Calculated properties

- 2H-WSSe [#186]: optB88-vdW volume of the conventional unit cell 118.1 Å³, number of formula units Z 2
- BaCa(CO3)2 [R3m]: r2SCAN+rVV10 volume of the conventional unit cell (hexagonal axes, 30 atoms) 391.2 Å³
- brownmillerite Sr2Co2O5 [#46]: HSEsol volume of the conventional unit cell (36 atoms) 464.0 Å³
- orthorhombic K2Cu2SSe [#38]: r2SCAN volume of the conventional unit cell (12 atoms) 342.8 Å³
- Ta2Cu [I4/mmm]: AM05 volume of the conventional unit cell (6 atoms) 93.80 Å³
- TaP [P-6m2]: LDA volume of the conventional unit cell 30.27 Å³, number of atoms in the cell 2
- 6H-SiC [#186]: Tersoff (force field) volume of the conventional unit cell (12 atoms) 117.6 Å³
- Be2RuPt [P4/mmm]: CHGNet 0.3.0 (machine-learned potential) volume of the conventional unit cell (Z = 1) 44.48 Å³, volume per atom 11.12 Å³
- trigonal Ag8OF3 [#164]: BLYP volume of the conventional unit cell (Z = 1) 195.3 Å³
- monoclinic HgNO2 [#14]: r2SCAN+rVV10 volume of the conventional unit cell 256.8 Å³, number of atoms in the cell 16, volume per atom 16.05 Å³
- Li2ReBr6 [P-31m]: r2SCAN+rVV10 volume of the conventional unit cell (9 atoms) 230.0 Å³
- orthorhombic AgScSnSe4 [#74]: r2SCAN+rVV10 volume of the conventional unit cell 708.1 Å³, number of formula units Z 4
- Nb [Im-3m]: PBE volume of the conventional unit cell 36.14 Å³, number of atoms in the cell 2, volume per atom 18.07 Å³
- tetragonal Pd12P2H5 [#99]: r2SCAN volume of the conventional unit cell 222.9 Å³, number of atoms in the cell 19, volume per atom 11.73 Å³
- rhombohedral CoRh3Sb4S4 [#146]: HSE06 volume of the conventional unit cell (hexagonal axes, 36 atoms) 638.5 Å³
- hexagonal Hf2TiO3 [#189]: r2SCAN volume of the conventional unit cell 71.10 Å³, number of atoms in the cell 6